Simulation summary

Mo3Ir [Pm-3n]
functional: LDA
conventional cell volume: 118.0 Å³
number of atoms in the cell: 8
volume per atom: 14.76 Å³

WAu7 [Fm-3m]
functional: r2SCAN
conventional cell volume (32 atoms): 555.1 Å³

Ga4NP2As [Pmm2]
functional: r²SCAN+SOC
conventional cell volume: 146.0 Å³
number of atoms in the cell: 8

Mg2ScPd3 [P4/mmm]
functional: r2SCAN
conventional cell volume: 98.97 Å³
number of atoms in the cell: 6

MgZn2Sn5O8 [#25]
functional: r²SCAN+rVV10
conventional cell volume (16 atoms): 263.2 Å³

BaGa3Al4 [P4/mmm]
functional: vdW-DF-cx
conventional cell volume (Z = 1): 169.4 Å³

InGaAsSb [#6]
functional: PET-OMat-S (machine-learned potential)
conventional cell volume: 238.4 Å³
number of atoms in the cell: 8

Mg3Zr2O7 [#139]
functional: PBEsol
conventional cell volume: 314.5 Å³
number of atoms in the cell: 24
volume per atom: 13.10 Å³

In3Ga2Sb5 [Cm]
functional: PET-MAD-S 1.6+D3(BJ) (machine-learned potential)
conventional cell volume: 638.4 Å³
number of atoms in the cell: 20
volume per atom: 31.92 Å³

MnSc2O [#160]
functional: PBEsol
conventional cell volume (hexagonal axes, 12 atoms): 170.3 Å³

CdGe2Cl6 [#164]
functional: LDA
conventional cell volume: 211.3 Å³
number of atoms in the cell: 9

YBC [Cmcm]
functional: r2SCAN
conventional cell volume (12 atoms): 156.0 Å³